Calculated properties

Task: estimate the r2SCAN with spin–orbit coupling result for holes in γ-SnF2 (P41212).
Answer: Seebeck coefficient at 900 K (doping 1e+18 per cm³) 696 μV/K, Seebeck coefficient at 900 K (doping 1e+19 per cm³) 498 μV/K, Seebeck coefficient at 900 K (doping 1e+20 per cm³) 302 μV/K and Seebeck coefficient at 900 K (doping 1e+21 per cm³) 130 μV/K

Q: What does r2SCAN with spin–orbit coupling give for valence-band holes in Ba2Mg3F10 (#12) (remark: The holes are so heavy that they may hop rather than move in bands, which the calculation assumes)?
A: The Seebeck coefficient at 900 K (doping 1e+18 per cm³) is 879 μV/K, the Seebeck coefficient at 900 K (doping 1e+19 per cm³) is 680 μV/K, the Seebeck coefficient at 900 K (doping 1e+20 per cm³) is 482 μV/K and the Seebeck coefficient at 900 K (doping 1e+21 per cm³) is 286 μV/K.

Q: What does HSE06 with spin–orbit coupling give for valence-band holes in kesterite-type copper magnesium tin selenide?
A: The Seebeck coefficient at 900 K (doping 1e+18 per cm³) is 625 μV/K, the Seebeck coefficient at 900 K (doping 1e+19 per cm³) is 517 μV/K, the Seebeck coefficient at 900 K (doping 1e+20 per cm³) is 325 μV/K and the Seebeck coefficient at 900 K (doping 1e+21 per cm³) is 155 μV/K.

Task: estimate the HSE06 with spin–orbit coupling result for valence-band holes in barium hexafluorostannate (BaSnF6) (#148) (remark: The holes are so heavy that they may hop rather than move in bands, which the calculation assumes).
Answer: Seebeck coefficient at 900 K (doping 1e+18 per cm³) 961 μV/K, Seebeck coefficient at 900 K (doping 1e+19 per cm³) 762 μV/K, Seebeck coefficient at 900 K (doping 1e+20 per cm³) 564 μV/K and Seebeck coefficient at 900 K (doping 1e+21 per cm³) 365 μV/K

Task: estimate the HSE06 with spin–orbit coupling result for electrons in Y4SnTe4 (C2/m).
Answer: Seebeck coefficient at 900 K (doping 1e+18 per cm³) -55 μV/K, Seebeck coefficient at 900 K (doping 1e+19 per cm³) -58 μV/K, Seebeck coefficient at 900 K (doping 1e+20 per cm³) -78 μV/K and Seebeck coefficient at 900 K (doping 1e+21 per cm³) -60 μV/K

Q: What does HSE06 with spin–orbit coupling give for valence-band holes in BaSr3Sb2O (#107)?
A: The Seebeck coefficient at 900 K (doping 1e+18 per cm³) is 560 μV/K, the Seebeck coefficient at 900 K (doping 1e+19 per cm³) is 366 μV/K, the Seebeck coefficient at 900 K (doping 1e+20 per cm³) is 181 μV/K and the Seebeck coefficient at 900 K (doping 1e+21 per cm³) is 68 μV/K.

Task: estimate the r2SCAN with spin–orbit coupling result for electrons in Ba2AuInO4 (P4/mmm).
Answer: Seebeck coefficient at 900 K (doping 1e+18 per cm³) -707 μV/K, Seebeck coefficient at 900 K (doping 1e+19 per cm³) -509 μV/K, Seebeck coefficient at 900 K (doping 1e+20 per cm³) -312 μV/K and Seebeck coefficient at 900 K (doping 1e+21 per cm³) -128 μV/K

Q: What does HSE06 with spin–orbit coupling give for valence-band holes in Sn6SiO8 (#186)?
A: The Seebeck coefficient at 900 K (doping 1e+18 per cm³) is 784 μV/K, the Seebeck coefficient at 900 K (doping 1e+19 per cm³) is 586 μV/K, the Seebeck coefficient at 900 K (doping 1e+20 per cm³) is 387 μV/K and the Seebeck coefficient at 900 K (doping 1e+21 per cm³) is 186 μV/K.

Task: estimate the r2SCAN with spin–orbit coupling result for electrons as charge carriers in chalcopyrite copper thiogallate (#122).
Answer: Seebeck coefficient at 900 K (doping 1e+18 per cm³) -425 μV/K, Seebeck coefficient at 900 K (doping 1e+19 per cm³) -235 μV/K and Seebeck coefficient at 900 K (doping 1e+20 per cm³) -92 μV/K

Task: estimate the r2SCAN with spin–orbit coupling result for holes in GeS2 (I-42d).
Answer: Seebeck coefficient at 900 K (doping 1e+18 per cm³) 825 μV/K, Seebeck coefficient at 900 K (doping 1e+19 per cm³) 627 μV/K, Seebeck coefficient at 900 K (doping 1e+20 per cm³) 429 μV/K and Seebeck coefficient at 900 K (doping 1e+21 per cm³) 232 μV/K

Q: What does HSE06 with spin–orbit coupling give for electrons in monoclinic RbH2PO4 (P21/m)?
A: The Seebeck coefficient at 900 K (doping 1e+18 per cm³) is -545 μV/K, the Seebeck coefficient at 900 K (doping 1e+19 per cm³) is -348 μV/K and the Seebeck coefficient at 900 K (doping 1e+20 per cm³) is -164 μV/K.

Task: estimate the r2SCAN with spin–orbit coupling result for electrons in LaMg3Bi3 (R-3) (remark: The undoped crystal's own electrons and holes change the coefficient by 10 μV/K or more up to 10¹⁹ per cm³ at 600 K and up to 10¹⁹ at 900 K, and the second set's often at heavier doping and lower temperature too. Those values, of which some even have their sign reversed, hang on the gap, and on giving electrons and holes the same relaxation time. r2SCAN usually makes a gap too narrow. HSE06 gives these bands a gap of 0.48 eV).
Answer: Seebeck coefficient at 900 K (doping 1e+18 per cm³) 67 μV/K, Seebeck coefficient at 900 K (doping 1e+19 per cm³) -163 μV/K, Seebeck coefficient at 900 K (doping 1e+20 per cm³) -321 μV/K and Seebeck coefficient at 900 K (doping 1e+21 per cm³) -136 μV/K

Task: estimate the HSE06 result for electrons as charge carriers in DyAsS (#62).
Answer: Seebeck coefficient at 900 K (doping 1e+18 per cm³) -69 μV/K, Seebeck coefficient at 900 K (doping 1e+19 per cm³) -92 μV/K, Seebeck coefficient at 900 K (doping 1e+20 per cm³) -142 μV/K and Seebeck coefficient at 900 K (doping 1e+21 per cm³) -66 μV/K

Task: estimate the r2SCAN with spin–orbit coupling result for electrons as charge carriers in CdZn4Se5 (#119).
Answer: Seebeck coefficient at 900 K (doping 1e+18 per cm³) -373 μV/K, Seebeck coefficient at 900 K (doping 1e+19 per cm³) -189 μV/K and Seebeck coefficient at 900 K (doping 1e+20 per cm³) -61 μV/K

Q: What does r2SCAN with spin–orbit coupling give for electrons in C12H6Li2O4 (P21/c)?
A: The Seebeck coefficient at 900 K (doping 1e+18 per cm³) is -771 μV/K, the Seebeck coefficient at 900 K (doping 1e+19 per cm³) is -573 μV/K, the Seebeck coefficient at 900 K (doping 1e+20 per cm³) is -374 μV/K and the Seebeck coefficient at 900 K (doping 1e+21 per cm³) is -171 μV/K.

Q: What does HSE06 with spin–orbit coupling give for electrons as charge carriers in antimony orthophosphate (SbPO4) (#11)?
A: The Seebeck coefficient at 900 K (doping 1e+18 per cm³) is -808 μV/K, the Seebeck coefficient at 900 K (doping 1e+19 per cm³) is -610 μV/K, the Seebeck coefficient at 900 K (doping 1e+20 per cm³) is -412 μV/K and the Seebeck coefficient at 900 K (doping 1e+21 per cm³) is -216 μV/K.